First-principles data

| compound | symmetry | method | result |
|---|---|---|---|
| Ca₃NbO₆ | R3̄ | r²SCAN | energy above hull 99 meV/atom; cohesive energy 5.95 eV/atom; states at Fermi level 0.75 per eV per atom; unenhanced Sommerfeld coefficient 17.6 mJ/(mol K²); density 3.58 g/cm³ |
| SrPtCu₂ | R3m | r²SCAN | energy above hull 65 meV/atom; cohesive energy 4.20 eV/atom; states at Fermi level 0.37 per eV per atom; unenhanced Sommerfeld coefficient 3.48 mJ/(mol K²); density 8.21 g/cm³; formation energy with spin-orbit coupling -0.369 eV/atom |
| Y₂CoIr₄Si₃ | P4̄m2 | r²SCAN | energy above hull 26 meV/atom; cohesive energy 6.55 eV/atom; states at Fermi level 0.47 per eV per atom; unenhanced Sommerfeld coefficient 11.0 mJ/(mol K²); density 10.95 g/cm³; formation energy with spin-orbit coupling -0.995 eV/atom |
| La6Rh3Zn | P21/m | r²SCAN | energy above hull 41 meV/atom; cohesive energy 4.70 eV/atom; states at Fermi level 0.80 per eV per atom; unenhanced Sommerfeld coefficient 18.8 mJ/(mol K²); density 6.72 g/cm³ |
| Sc₃CBi | Cmmm | r²SCAN | energy above hull 0.0 meV/atom; cohesive energy 5.16 eV/atom; states at Fermi level 0.50 per eV per atom; unenhanced Sommerfeld coefficient 5.90 mJ/(mol K²); density 6.05 g/cm³; formation energy with spin-orbit coupling -0.748 eV/atom |
| Ca₂Ag₃GaSn₄ | P4̄m2 | r²SCAN | energy above hull 48 meV/atom; cohesive energy 3.17 eV/atom; states at Fermi level 0.22 per eV per atom; unenhanced Sommerfeld coefficient 5.3 mJ/(mol K²); density 6.50 g/cm³; formation energy with spin-orbit coupling -0.302 eV/atom |
| Hf3Zr2Bi2 | C2/m | r²SCAN | energy above hull 75 meV/atom; cohesive energy 5.22 eV/atom; states at Fermi level 0.67 per eV per atom; unenhanced Sommerfeld coefficient 11.13 mJ/(mol K²); density 11.42 g/cm³; formation energy with spin-orbit coupling -0.191 eV/atom |
| Pd9Pt2Ag | P4/mmm | r²SCAN | energy above hull 15 meV/atom; cohesive energy 4.28 eV/atom; states at Fermi level 1.37 per eV per atom; unenhanced Sommerfeld coefficient 38.6 mJ/(mol K²); density 13.29 g/cm³; formation energy with spin-orbit coupling -0.023 eV/atom |
| Ba₆Ag₃Au | P2₁/m | r²SCAN | energy above hull 46 meV/atom; cohesive energy 2.71 eV/atom; states at Fermi level 0.67 per eV per atom; unenhanced Sommerfeld coefficient 15.8 mJ/(mol K²); density 5.22 g/cm³; formation energy with spin-orbit coupling -0.287 eV/atom |
| C15 Laves phase BaPt₂ | - | r²SCAN | energy above hull 0.0 meV/atom; cohesive energy 5.33 eV/atom; states at Fermi level 0.46 per eV per atom; unenhanced Sommerfeld coefficient 3.24 mJ/(mol K²); density 13.74 g/cm³; formation energy with spin-orbit coupling -0.814 eV/atom |
| Cr₃MnNi₁₂ | P4/mmm | r²SCAN | energy above hull 23 meV/atom; cohesive energy 4.37 eV/atom; states at Fermi level 1.04 per eV per atom; unenhanced Sommerfeld coefficient 39.4 mJ/(mol K²); density 8.62 g/cm³ |
| Y₅Si₂As₂ | Cmce | r²SCAN | energy above hull 34 meV/atom; cohesive energy 5.19 eV/atom; states at Fermi level 0.71 per eV per atom; unenhanced Sommerfeld coefficient 14.94 mJ/(mol K²); density 5.09 g/cm³ |